DFT results

[optB88-vdW] Ga4Te2SeS in P3m1: unit cell volume = 222.8 Å³, number of atoms in the cell = 8
[vdW-DF3-opt1] Ca2O5I in C2: unit cell volume = 251.6 Å³, number of formula units Z = 2, volume per atom = 15.72 Å³
[LDA] LiSbO2 in Pmma, no. 51 (remark: doubtful: it relaxed to a cell whose proportions differ from the given one's by over 8%): cell volume = 101.4 Å³, number of formula units Z = 2
[r2SCAN] Ge3MoN3 in P-1, no. 2: unit cell volume = 807.0 Å³, number of formula units Z = 8
[r2SCAN] Dy3Sc2S6 in C2/m: unit cell volume = 468.2 Å³, number of formula units Z = 2
[Stillinger-Weber (force field)] ordered CdSe0.2Te0.8 in R3m, no. 160: unit cell volume (hexagonal axes, 30 atoms) = 979.7 Å³
[PBEsol] LaScTa2O8 (lanthanum scandium tantalum oxide) in Cm, no. 8: unit cell volume = 315.7 Å³, number of atoms in the cell = 24
[r2SCAN] Gd2Te5 (gadolinium telluride) in Cmcm, no. 63: volume of the conventional unit cell (Z = 4) = 857.4 Å³
[r2SCAN+rVV10] AlVO4 (aluminum vanadium oxide) in C2/m, no. 12: unit cell volume = 253.0 Å³, number of formula units Z = 4, volume per atom = 10.54 Å³
[r2SCAN] Ta4GaC3 (tantalum gallium carbide) in R-3m, no. 166: volume of the unit cell (hexagonal axes) = 306.7 Å³, number of formula units Z = 3
[r2SCAN+rVV10] HoInS2 (holmium indium sulfide) in R-3m, no. 166: unit-cell volume (hexagonal axes) = 298.9 Å³, number of formula units Z = 3, volume per atom = 24.91 Å³
[MACE-MPA-0 (machine-learned potential)] In2Ga2AlP5 (indium gallium aluminum phosphide) in R3m, no. 160: unit cell volume (hexagonal axes) = 694.3 Å³, number of formula units Z = 3, volume per atom = 23.14 Å³